First-principles data

Tb$_2$Se$_3$ (terbium sesquiselenide) (Pnma) / r2SCAN / average net Bader charge per Tb atom: 1.87 e / average net Bader charge per Se atom: -1.25 e
NiH2P2O6·6H2O (P21/c) / r2SCAN+U+rVV10 / average net Bader charge per Ni atom: 1.42 e / average net Bader charge per H atom: 0.64 e / average net Bader charge per P atom: 3.05 e / average net Bader charge per O atom: -1.37 e